DFT results

| compound | symmetry | theory | result | experiment |
|---|---|---|---|---|
| CdSnGeBr6 | P-31c, #163 | r²SCAN+rVV10 | energy above hull 43 meV/atom; cohesive energy 2.74 eV/atom; density 4.70 g/cm³; formation energy with spin-orbit coupling -0.764 eV/atom | - |
| Cs2Sr(CO3)2 | R-3m, #166 | r2SCAN | energy above hull 13 meV/atom; cohesive energy 5.35 eV/atom; density 4.10 g/cm³ | - |
| CeYSe2 | R-3m, #166 | r²SCAN+rVV10 | energy above hull 0.0 meV/atom; cohesive energy 5.62 eV/atom; density 6.36 g/cm³ | - |
| Rb2CePuS4 | P2/m, #10 | r²SCAN+rVV10 | energy above hull 0.0 meV/atom; cohesive energy 4.79 eV/atom; density 4.89 g/cm³ | - |
| C40H26K2O8 | C2/c, #15 | r²SCAN+rVV10 | energy above hull 146 meV/atom; cohesive energy 5.47 eV/atom; density 1.68 g/cm³ | - |
| SiO2 | Ima2 | r2SCAN | energy above hull 17 meV/atom; cohesive energy 6.45 eV/atom; density 1.86 g/cm³ | SiO2 (phase not stated): density 2.65 g/cm³ (crystalline); SiO2 (α-quartz, P3121): cohesive energy 6.3861 eV per atom (0 K) |
| LiYS2 | R-3m | r2SCAN | energy above hull 0.0 meV/atom; cohesive energy 5.02 eV/atom; density 3.25 g/cm³ | - |
| CaGa6Te10 | C2, #5 | r²SCAN+rVV10 | energy above hull 0.0 meV/atom; cohesive energy 3.24 eV/atom; density 5.32 g/cm³; formation energy with spin-orbit coupling -0.558 eV/atom | - |
| CsNa2AlSb2 | Ibam, #72 | r²SCAN+rVV10 | energy above hull 65 meV/atom; cohesive energy 2.57 eV/atom; density 3.69 g/cm³; formation energy with spin-orbit coupling -0.503 eV/atom | - |
| EuBiO2I | P21/m, #11 | r2SCAN | energy above hull 47 meV/atom; cohesive energy 4.25 eV/atom; density 7.04 g/cm³; formation energy with spin-orbit coupling -1.885 eV/atom | - |
| K3CoBr6 | P21/c, #14 | r²SCAN+U+rVV10 | energy above hull 106 meV/atom; density 3.44 g/cm³ | - |
| Rb4Ce3PuS8 | R-3m, #166 | r²SCAN+rVV10 | energy above hull 0.0 meV/atom; cohesive energy 4.88 eV/atom; density 4.47 g/cm³; formation energy with spin-orbit coupling -2.073 eV/atom | - |
| Na3Cd2FeO6 | C2/m | r²SCAN+U | energy above hull 24 meV/atom; density 5.16 g/cm³ | - |
| SrEuSi2N4 | I-4, #82 | r2SCAN | energy above hull 59 meV/atom; cohesive energy 5.39 eV/atom; density 5.61 g/cm³ | - |
| Ti2I3Br | Pmn21 | r²SCAN+U+rVV10 | energy above hull 10 meV/atom; density 4.67 g/cm³; formation energy with spin-orbit coupling -1.106 eV/atom | - |
| CaAgSb | P21/m, #11 | r²SCAN+rVV10 | energy above hull 0.0 meV/atom; cohesive energy 3.53 eV/atom; density 6.11 g/cm³; formation energy with spin-orbit coupling -0.801 eV/atom | - |
| Cs2RbFeCl6 | Fm-3m, #225 | r²SCAN+U+rVV10 | energy above hull 24 meV/atom; density 3.23 g/cm³ | - |
| BiInO4 | P2/c, #13 | r2SCAN | energy above hull 28 meV/atom; cohesive energy 3.97 eV/atom; density 8.22 g/cm³; formation energy with spin-orbit coupling -1.220 eV/atom | - |
| Pb2As3O6Cl | Pnma | r²SCAN+rVV10 | energy above hull 0.0 meV/atom; cohesive energy 4.22 eV/atom; density 6.08 g/cm³; formation energy with spin-orbit coupling -1.346 eV/atom | - |
| C4H2Cl2N2 | P21/c, #14 | r²SCAN+rVV10 | energy above hull 240 meV/atom; cohesive energy 4.81 eV/atom; density 1.83 g/cm³ | - |
| KUCl5 | C2/c, #15 | r²SCAN+U | energy above hull 28 meV/atom; density 3.07 g/cm³ | - |
| CaSc2VO6 | P1, #1 | r²SCAN+U | energy above hull 94 meV/atom; density 3.91 g/cm³ | - |
| Ac2GeF8 | C2, #5 | r2SCAN | energy above hull 104 meV/atom; cohesive energy 5.47 eV/atom; density 6.68 g/cm³; formation energy with spin-orbit coupling -3.830 eV/atom | - |
| YAuOSe | P4/nmm, #129 | r2SCAN | energy above hull 162 meV/atom; cohesive energy 5.24 eV/atom; density 8.63 g/cm³; formation energy with spin-orbit coupling -2.000 eV/atom | - |
| CsRh3S5 | C2/m, #12 | r2SCAN | energy above hull 0.0 meV/atom; cohesive energy 4.28 eV/atom; density 5.58 g/cm³ | - |
| RbK2LiI4 | Cmcm, #63 | r²SCAN+rVV10 | energy above hull 22 meV/atom; cohesive energy 2.86 eV/atom; density 3.38 g/cm³; formation energy with spin-orbit coupling -1.585 eV/atom | - |
| C2H8BrN | C2/c, #15 | r²SCAN+rVV10 | energy above hull 85 meV/atom; cohesive energy 3.69 eV/atom; density 1.73 g/cm³ | - |
| SrLaAgSe3 | Cmcm, #63 | r²SCAN+rVV10 | energy above hull 19 meV/atom; cohesive energy 4.71 eV/atom; density 5.81 g/cm³ | - |
| KPb2(CO3)2F | P63/mmc, #194 | r²SCAN+rVV10 | energy above hull 0.0 meV/atom; cohesive energy 5.18 eV/atom; density 5.94 g/cm³; formation energy with spin-orbit coupling -1.746 eV/atom | density 5.807 g/cm³ (X-ray density) |
| Rb2TeBr4F2 | C2/m, #12 | r²SCAN+rVV10 | energy above hull 72 meV/atom; cohesive energy 2.95 eV/atom; density 4.19 g/cm³; formation energy with spin-orbit coupling -1.623 eV/atom | - |
| KNaHgSe2 | P2/c | r²SCAN+rVV10 | energy above hull 15 meV/atom; cohesive energy 2.57 eV/atom; density 4.53 g/cm³; formation energy with spin-orbit coupling -0.934 eV/atom | - |
| CsNbWO6 | Imma, #74 | r2SCAN | energy above hull 0.0 meV/atom; cohesive energy 6.21 eV/atom; density 5.97 g/cm³; formation energy with spin-orbit coupling -2.630 eV/atom | - |